Computed values

At the DFT (r2SCAN) level, Sc3Co6Si2 [Im-3m] shows a magnetic moment of 0.60 μB per atom. At the PBE0 level, orthorhombic Cs2Er2WO4(AsO4)2 [P212121, no. 19] (remark: 4f moments left out) shows a magnetic moment of 0.00 μB per atom. According to r2SCAN+rVV10, cubic PtSiS [P213, no. 198] has a magnetic moment of 0.00 μB per atom. At the r2SCAN+rVV10 level, orthorhombic C5H4CuN3O [Pnma, no. 62] shows a magnetic moment of 0.00 μB per atom.